r2SCAN meta-GGA predicts that NbCoAl intermetallic in No. 189 has a Curie point temperature of 291 K, a magnetic transition temperature (MFA) of 398 K, a Curie–Weiss temperature of 307 K and a spin-wave bandwidth of 475 meV.
r2SCAN meta-GGA predicts that FeRhPt intermetallic in No. 63 has an optical absorption per unit volume of a small spherical particle in water between 400 and 700 nm of 9.7 μm²/μm³ and an optical absorption per unit volume of a small spherical particle in water between 700 and 1350 nm of 2.9 μm²/μm³.
r2SCAN meta-GGA predicts that Bi<sub>4</sub>Ta<sub>2</sub>O<sub>11</sub> (bismuth tantalum oxide) in No. 2 (temperature: 300 K) has an a-axis κ<sub>ph</sub> within one 100 nm crystallite of 1.3 W/m-K, a lattice thermal conductivity κ<sub>L</sub> of an individual 100 nm crystallite along the b axis of 1.8 W/m-K and an intragranular κ<sub>lat</sub> along the c axis (grain size 100 nm) of 1.2 W/m-K.
HSE06 hybrid DFT gives Pd<sub>6</sub>HfGe<sub>4</sub> (palladium hafnium germanide) in No. 187 (with the lattice vectors of Ni<sub>6</sub>HfGe<sub>4</sub>) a calculated band-gap energy of 0.0 eV.
r2SCAN meta-GGA predicts that Hf<sub>2</sub>Zn<sub>3</sub>In intermetallic in No. 69 has a calculated band gap with SOC of 0.00 eV.
HISS predicts that HfTiSi (hafnium titanium silicide) in No. 129 (uniaxial [110] strain of +0.8%) has a mean atomic volume of 17 Å³ per atom.
r2SCAN meta-GGA predicts that Ta<sub>4</sub>AuHgC<sub>2</sub> (tantalum gold mercury carbide) in No. 187 (with the lattice vectors of Hf<sub>4</sub>AuHgC<sub>2</sub>) has a density of states N(E) averaged over approximately E<sub>F</sub> ± 0.2 eV of 0.365 states/eV per atom.
r2SCAN meta-GGA gives Ba<sub>3</sub>Ag<sub>3</sub>In<sub>8</sub> intermetallic in No. 71 a ρλ product along the least favorable axis of 31.7 ×10⁻¹⁶ Ω m².